First-principles data

PtSeS on WS2 was studied in r2SCAN+rVV10 with HSE06 band edges, where its CBM of PtSeS relative to WS2 equals -0.771 eV. Within r2SCAN+rVV10 with HSE06 band edges, Cu2WS4 on HfNBr is found to have a CBM of Cu2WS4 relative to HfNBr of 0.134 eV. Within r2SCAN+rVV10 with HSE06 band edges, the 2D heterostructure TiNBr/HfNCl is found to have a CBM of TiNBr relative to HfNCl of -1.26 eV. the 2D heterostructure ZrSeS/PtSeTe was studied in r2SCAN+rVV10 with HSE06 band edges (remark: unreliable, as it has next to no gap), where its CBM of ZrSeS relative to PtSeTe equals -0.965 eV.